Sr11Mg2Si10 (C2/m) by DFT-r2SCAN → Si 3p orbital occupancy per atom 3.8, occupied Si 3p band centre relative to EF -2.12 eV
AlB2-type scandium diboride, at 600 K by DFT-r2SCAN (remark: metallic, and in good metals electrons carry most of the heat; by r2SCAN, their part is 84 W/(m K) at 300 K; the lattice part leaves out scattering by electrons, so may be too high) → lattice thermal conductivity κL in the a direction 36 W/(m K), lattice contribution to the b-axis thermal conductivity 36 W/(m K), LTC along the c-axis 26 W/(m K)
LaNiIrO6 (P312) by r2SCAN+U and HSE06 → static dielectric constant κ 22.5
Na3AlP2 (Ibam) by DFT-PBEsol → static dielectric constant κ 16.9
PdPt3B2 (Pm) by DFT-r2SCAN → CIELAB lightness 75, colour parameter a* -1, CIELAB b* 2, CIELAB chroma 2
GaAl2BP4 (P3m1), +1% biaxial strain in the (0001) plane by DFT-r2SCAN → mean atomic volume 18.5 Å³/atom
ScSnTe3 (P21/m) by r2SCAN+rVV10 → ħω_p 1.77 eV, rms electron group velocity at EF 2.55 ×10⁵ m/s, ρλ 43.7 ×10⁻¹⁶ Ω m², minimum unscreened plasma frequency 1.07 eV, ħω_p (max) 2.30 eV, resistivity scaling figure of merit ρλ for the best axis 26.9 ×10⁻¹⁶ Ω m²
SrCuB3As(001) slab (I4/mmm) by DFT-r2SCAN → work function Φ 3.91 eV
SrPtZn (Pnma) by DFT-r2SCAN → net spin moment 0.00 μ_B/atom
Fd-3m C(100) on Fddd RuGa2(010) by r2SCAN+rVV10 → work of separation per unit area 3.15 J m⁻², minimum distance across the interface d_min 2.01 Å, interfacial dipole energy 0.80 eV
Nd2N (R-3m) by r2SCAN+rVV10 → shear modulus μ 20 GPa, E 54 GPa
BaCoTeO6 (P312) by r2SCAN+U → density 5.38 g cm⁻³, decomposition energy ΔEd (compound minus competing phases) 3 meV per atom
C14H12MnN2O4S (P-1) by r2SCAN+rVV10 shifted to the HSE06 gap → refractive index extrapolated to infinite wavelength 1.79, ion-clamped dielectric constant 3.19, refractive index at 589 nm 1.83, Δn(λ → ∞) 0.332, Δn at 589 nm 0.375, Abbe coefficient 24
Sr2Si5N8(110) slab (Cc) by r2SCAN+rVV10 (remark: may be polar) → surface energy 2.30 J m⁻²
glassy 37In2O3-42.5SnO2-20.5SiO2 (mol%) by DFT-r2SCAN (remark: a learned potential made the glass) → ε(0) 13.528
Te2Se (P63mc), +3% uniaxial strain along [1-100], other dimensions held by rVV10 (remark: without LO-TO splitting) → highest-frequency Γ mode without LO–TO splitting 173 cm-1